First-principles data

orthorhombic Zn2SnGeN4 (#31) by DFT-HSE06 → calculated lowest direct bandgap 1.94 eV